{"compound": "YHfPd4Al2", "space_group": "P-6m2, #187", "method": "r2SCAN", "average partial charge on yttrium by Bader partitioning [e]": 1.78, "average partial charge on hafnium by Bader partitioning [e]": 1.81, "average partial charge on palladium by Bader partitioning [e]": -1.67, "average partial charge on aluminum by Bader partitioning [e]": 1.55}
{"compound": "Sr2NiRhGa4", "space_group": "Amm2, #38", "method": "r2SCAN", "average partial charge on strontium by Bader partitioning [e]": 1.34, "average partial charge on nickel by Bader partitioning [e]": -0.75, "average partial charge on rhodium by Bader partitioning [e]": -1.17, "average partial charge on gallium by Bader partitioning [e]": -0.19}
{"compound": "Nb5Rh4Zn", "space_group": "P4/mmm, #123", "method": "r2SCAN", "average partial charge on niobium by Bader partitioning [e]": 0.95, "average partial charge on rhodium by Bader partitioning [e]": -1.04, "average partial charge on zinc by Bader partitioning [e]": -0.59}
{"compound": "BaRu3O12", "space_group": "R3c, #161", "method": "r2SCAN", "average partial charge on barium by Bader partitioning [e]": 1.70, "average partial charge on ruthenium by Bader partitioning [e]": 2.32, "average partial charge on oxygen by Bader partitioning [e]": -0.72}
{"compound": "Sr2ScO3Br", "space_group": "P4/nmm, #129", "method": "r2SCAN+rVV10", "average partial charge on strontium by Bader partitioning [e]": 1.58, "average partial charge on scandium by Bader partitioning [e]": 2.00, "average partial charge on oxygen by Bader partitioning [e]": -1.45, "average partial charge on bromine by Bader partitioning [e]": -0.80}
{"compound": "TiNiB3", "space_group": "Cmcm, #63", "method": "r2SCAN", "average partial charge on titanium by Bader partitioning [e]": 1.54, "average partial charge on nickel by Bader partitioning [e]": 0.23, "average partial charge on boron by Bader partitioning [e]": -0.59}
{"compound": "Fe2Al", "space_group": "C2/m", "method": "r2SCAN", "average partial charge on iron by Bader partitioning [e]": -0.54, "average partial charge on aluminum by Bader partitioning [e]": 1.08}
{"compound": "AgMn2Se4", "space_group": "Fd-3m", "method": "r2SCAN", "average partial charge on silver by Bader partitioning [e]": 0.35, "average partial charge on manganese by Bader partitioning [e]": 1.19, "average partial charge on selenium by Bader partitioning [e]": -0.68}
{"compound": "ThIr2Ge2", "space_group": "P4/nmm, #129", "method": "r2SCAN", "average partial charge on thorium by Bader partitioning [e]": 1.95, "average partial charge on iridium by Bader partitioning [e]": -1.21, "average partial charge on germanium by Bader partitioning [e]": 0.24}
{"compound": "Nb2MnRh9", "space_group": "P4/mmm, #123", "method": "r2SCAN", "average partial charge on niobium by Bader partitioning [e]": 1.51, "average partial charge on manganese by Bader partitioning [e]": 0.90, "average partial charge on rhodium by Bader partitioning [e]": -0.43}
{"compound": "MgCd2UO6", "space_group": "P2_1/c, #14", "method": "r2SCAN", "average partial charge on magnesium by Bader partitioning [e]": 1.77, "average partial charge on cadmium by Bader partitioning [e]": 1.33, "average partial charge on uranium by Bader partitioning [e]": 2.95, "average partial charge on oxygen by Bader partitioning [e]": -1.23}
{"compound": "Rb2PdBr4Cl2", "space_group": "I4/mmm, #139", "method": "r2SCAN+rVV10", "average partial charge on rubidium by Bader partitioning [e]": 0.86, "average partial charge on palladium by Bader partitioning [e]": 0.82, "average partial charge on bromine by Bader partitioning [e]": -0.39, "average partial charge on chlorine by Bader partitioning [e]": -0.49}
{"compound": "FeWTe2", "space_group": "P3m1, #156", "method": "r2SCAN+rVV10", "average partial charge on iron by Bader partitioning [e]": -0.20, "average partial charge on tungsten by Bader partitioning [e]": 0.81, "average partial charge on tellurium by Bader partitioning [e]": -0.31}
{"compound": "Sc5MgCo4", "space_group": "P4/mmm, #123", "method": "r2SCAN", "average partial charge on scandium by Bader partitioning [e]": 1.36, "average partial charge on magnesium by Bader partitioning [e]": -0.03, "average partial charge on cobalt by Bader partitioning [e]": -1.69}
{"compound": "Ba2CaCeGd2Cu2Ti2O14", "space_group": "P4mm", "method": "r2SCAN+U", "average partial charge on barium by Bader partitioning [e]": 1.58, "average partial charge on calcium by Bader partitioning [e]": 1.60, "average partial charge on cerium by Bader partitioning [e]": 2.36, "average partial charge on gadolinium by Bader partitioning [e]": 2.14, "average partial charge on copper by Bader partitioning [e]": 1.12, "average partial charge on titanium by Bader partitioning [e]": 2.36}
{"compound": "CuAu2F6", "space_group": "C2/c", "method": "r2SCAN", "average partial charge on copper by Bader partitioning [e]": 1.46, "average partial charge on gold by Bader partitioning [e]": 1.12, "average partial charge on fluorine by Bader partitioning [e]": -0.62}